NbVO5 (space group Pmn21) by r2SCAN+D4 → unit cell volume 182.1 Å³, number of formula units Z 2
wurtzite SiGe (space group P63mc) by DFT-PBEsol → unit cell volume (4 atoms) 85.80 Å³, volume per atom 21.45 Å³
Br₄ICl₃ (space group Imm2, #44) by PET-OMAD-S+D3(BJ) (machine-learned potential) → cell volume 445.5 Å³, number of formula units Z 2
delafossite AgAlO₂ (space group R3̄m, #166) by DFT-HSE06 → conventional cell volume (hexagonal axes, Z = 3) 132.4 Å³
InGaNAs (space group R3m) by DFT (LDA) → unit cell volume (hexagonal axes) 220.6 Å³, number of formula units Z 3
MgZr₄O₉ (space group C2/m, #12) by DFT-r2SCAN → cell volume 660.8 Å³, number of formula units Z 4
TlBaBr₃ (space group Pnma, #62) by r2SCAN+rVV10 → volume of the conventional unit cell (20 atoms) 707.4 Å³, volume per atom 35.37 Å³
Co₅Fe₂ (space group C2/m, #12) by SevenNet-0 (machine-learned potential) → conventional cell volume 154.5 Å³, number of atoms in the cell 14
NpPu₂F₈ (space group C2/m, #12) by DFT-r2SCAN → unit cell volume (Z = 2) 303.6 Å³, volume per atom 13.80 Å³
AcIF₂ (space group R3̄m, #166) by DFT-PBEsol → unit cell volume (hexagonal axes, Z = 6) 572.9 Å³
YHg₃ (space group P6₃/mmc, #194) by DFT-r2SCAN → unit-cell volume (8 atoms) 187.0 Å³
AuNiS2 (space group P2/c) by DFT-r2SCAN → unit-cell volume (8 atoms) 135.8 Å³